First-principles data

Crystal; Symmetry; System; Functional; Result
monoclinic TiFeBa3N4; C2/c; -; PET-OMat, harmonic, on a structure that the potential relaxed and DFT didn't; "edge ratio ν_high/ν_low of the lowest-lying vibrational band gap predicted by an ML potential (1 for a gapless spectrum) 1.02; ZPE (MLIP) 50.3 meV per atom; vibrational entropy at 298 K from a machine-learning potential 258.3 J/(mol K)"
Ni3Ga4 with Zn on 16 of 32 Ga sites; -; -; r2SCAN meta-GGA; "relative formation volume ΔVf/V_elements -8.84 %; heat of formation (ΔH_form) -0.345 eV/atom; formation energy relative to competing phases -0.015 eV/atom"
cubic AlFe2Hf; Fm-3m; +1% uniaxial strain along [110]; PBEsol+DMFT; electronic heat capacity coefficient 25.824 mJ/(mol K²)
monoclinic InAgTeSe; Cc; -; r2SCAN+rVV10; "constant-volume heat capacity at 50 K 49.6 J/(mol K); constant-volume heat capacity at 100 K 78.0 J/(mol K); constant-volume heat capacity at 200 K 93.2 J/(mol K); constant-volume heat capacity at 298 K 96.8 J/(mol K); constant-volume heat capacity at 600 K 98.8 J/(mol K); constant-volume heat capacity at 1000 K 99.6 J/(mol K)"